{"compound": "SnVO3(PO4)", "space_group": "P-1", "method": "r²SCAN+rVV10", "net moment per formula unit [μB]": 0.00}